r2SCAN predicts that Np2LaLiO8 (space group Cmmm, #65) has a magnetic moment per formula unit of 0.00 μB.
AM05+SOC gives PdNi2Zn (space group P4/mmm) (remark: another spin order may be lower) a magnetic moment per formula unit of 1.18 μB.
r2SCAN gives WVC (space group Pna21, #33) a net moment of 0.00 μB per formula unit.
r2SCAN predicts that VNbB2C (space group R3m, #160) has a total spin moment per formula unit of 0.00 μB.
LDA gives WVS2Se2 (space group P-6m2) a magnetic moment of 0.42 μB per formula unit.
r2SCAN predicts that AlIn3La12 (space group P4/mmm, #123) has a magnetic moment per formula unit of 2.70 μB.
r2SCAN gives AgMgLaSr (space group F-43m, #216) a total spin moment of 0.00 μB per formula unit.
LDA predicts that MnCd4S5 (space group R3m, #160) (remark: other calculations of this phase find no net moment) has a total spin moment of 5.00 μB/formula unit.
r2SCAN predicts that PdCo2Y5 (space group I4/mcm, #140) has a net magnetic moment of 0.00 μB/formula unit.
r2SCAN predicts that ZnB4P4 (space group R-3m, #166) has a total spin moment of 0.00 μB/formula unit.
r²SCAN+rVV10 gives Pr4AgTe3 (space group Cmmm) (remark: 4f moments left out) a net moment of 0.00 μB per formula unit.
r2SCAN predicts that SrH2O (space group P21/m, #11) has a net magnetic moment of 0.00 μB/formula unit.
r2SCAN predicts that calcium tantalum gallium silicate (space group P321, #150) has a net magnetic moment per formula unit of 0.00 μB.
r2SCAN predicts that Li2BaGeS4 (space group I-42m) has a magnetic moment of 0.00 μB per formula unit.
r²SCAN+rVV10 gives CoMnP (space group P4/nmm, #129) a total spin moment per formula unit of 3.34 μB.
r²SCAN+rVV10 gives orthorhombic silicon(IV) selenide (space group Ibam, #72) a total spin moment of 0.00 μB/formula unit.
r²SCAN+rVV10 gives C6H8FeN8O2S2 (space group C2/c) a net magnetic moment of 4.00 μB per formula unit.
r2SCAN gives Zn4PtFeMn2 (space group Pmmm, #47) (remark: another spin order may be lower) a magnetic moment of 9.85 μB per formula unit.
PBEsol predicts that IrOsTi3 (space group C2/m, #12) has a total spin moment per formula unit of 0.00 μB.
PBEsol gives LaMnSi2 (space group Cmcm) (remark: other calculations of this phase find no net moment) a total spin moment per formula unit of 1.83 μB.
r²SCAN+rVV10 predicts that AlZnBaI7 (space group P1, #1) has a total spin moment per formula unit of 0.00 μB.
r2SCAN gives EuLiBr3 (space group Pnma, #62) (remark: the magnetic order is undecided) a total spin moment of 7.0 μB/formula unit.
r2SCAN predicts that NaAuC2N2 (space group R-3m, #166) has a net magnetic moment per formula unit of 0.00 μB.
r2SCAN gives Ti3SiC3 (space group P63/mmc) a magnetic moment per formula unit of 0.00 μB.
r2SCAN predicts that Ti2WO6 (space group C2, #5) (remark: another spin order may be lower) has a net magnetic moment of 1.99 μB/formula unit.
HSE06 gives Pd12Rh2Co (space group C2/m, #12) (remark: doubtful: the cells may be in different spin or electronic states, so their differences needn't come from the stated change; another spin order may be lower) a magnetic moment of 9.93 μB per formula unit.
LDA predicts that Fe2PtNi (space group Pmm2) (remark: another spin order may be lower) has a magnetic moment of 6.30 μB/formula unit.
r²SCAN+rVV10 gives monocalcium gallate (space group P21/m, #11) a total magnetic moment of 0.00 μB/formula unit.
BEEF-vdW predicts that NpGa3 (space group P4/mmm) (remark: not the ground state) has a magnetic moment per formula unit of 0.00 μB.
vdW-DF2 predicts that Sn2VS4Se2 (space group P-3m1, #164) (remark: another spin order may be lower) has a magnetic moment of 1.02 μB per formula unit.
r²SCAN+rVV10 predicts that FeNa2Br4 (space group Cmmm, #65) has a net moment per formula unit of 0.00 μB.
r²SCAN+U+rVV10 predicts that AlMoBr8 (space group Cmcm) (remark: the magnetic order is undecided) has a magnetic moment of 0.00 μB per formula unit.